Calculated properties

Mo4Te5S3 (Cm) was studied in r²SCAN+rVV10, where its volume of the unit cell equals 550.1 Å³ and its number of atoms in the cell equals 24.
Mo$_{3}$NbS$_{8}$ (#8) was studied in r²SCAN+D3(BJ), where its volume of the unit cell (Z = 2) equals 433.0 Å³.
Within r2SCAN, Al$_{2}$ZnNiIr$_{2}$Zr$_{3}$ (#38) is found to have a volume of the unit cell of 300.7 Å³ and a number of atoms in the cell of 18.
Ga$_{3}$Pt$_{2}$Sc$_{3}$ (#189) was studied in r2SCAN, where its volume of the unit cell (Z = 1) equals 145.6 Å³.
Within r2SCAN, Nb$_{2}$PS (#44) is found to have a volume of the unit cell of 126.2 Å³ and a number of formula units Z of 2.
Sn$_{2}$CeLi$_{4}$ (#166) was studied in LDA, where its volume of the unit cell (hexagonal axes, 21 atoms) equals 427.4 Å³.
Within r2SCAN, La$_{3}$BN$_{4}$ (#62) is found to have a volume of the unit cell of 500.8 Å³ and a number of atoms in the cell of 32.
AlB$_{3}$N$_{3}$P (#25) was studied in PBE+D3(BJ), where its volume of the unit cell (8 atoms) equals 91.80 Å³.